First-principles data

When Ni4CoAl5 in P4/mmm is calculated with PBEsol+DMFT, the electronic heat capacity coefficient is 10.76 mJ/(mol K²). When Fe9S8 in Fm-3m is calculated with PBEsol+DMFT, the electronic heat capacity coefficient is 304.0 mJ/(mol K²). We ran PBEsol+DMFT on the (10-10) surface of NiCu5 in P-3m1 (4.3 Å thick layer) and found that its electronic heat capacity coefficient is 10.560 mJ/(mol K²). We ran PBEsol+DMFT on the (110) surface of InNiSb in F-43m (6.6 Å film) and found that its electronic heat capacity coefficient is 4.476 mJ/(mol K²). When paramontroseite VO2 (ε_biax = -1% in the (001) plane) is calculated with PBEsol+DMFT, the electronic heat capacity coefficient is 27.312 mJ/(mol K²). We ran PBEsol+DMFT on VP4 in C2/c and found that its electronic heat capacity coefficient is 8.815 mJ/(mol K²). We ran PBEsol+DMFT on Ta4MoSi3C8 in P3m1 and found that its electronic heat capacity coefficient is 18.00 mJ/(mol K²). We ran PBEsol+DMFT on TaNbW6 in Cmmm and found that its electronic heat capacity coefficient is 7.264 mJ/(mol K²). We ran PBEsol+DMFT on LaPd4Zn in Cmmm and found that its electronic heat capacity coefficient is 4.686 mJ/(mol K²). We ran PBEsol+DMFT on NiPt5 in P4/mmm and found that its electronic heat capacity coefficient is 31.122 mJ/(mol K²). When Cr3Ge in Pm-3n is calculated with PBEsol+DMFT, the electronic heat capacity coefficient is 9.132 mJ/(mol K²). When Ti4Ni2P3 in Amm2 is calculated with PBEsol+DMFT, the electronic heat capacity coefficient is 15.327 mJ/(mol K²). We ran PBEsol+DMFT on MnP-type MoAs and found that its electronic heat capacity coefficient is 2.946 mJ/(mol K²). When CoNi in Pmma is calculated with PBEsol+DMFT, the electronic heat capacity coefficient is 47.16 mJ/(mol K²). We ran PBEsol+DMFT on NbMoCu6 in P4/mmm and found that its electronic heat capacity coefficient is 9.848 mJ/(mol K²). We ran PBEsol+DMFT on RuAl2 in I4/mmm (ε_biax = -0.75% in the (100) plane) and found that its electronic heat capacity coefficient is 0.735 mJ/(mol K²).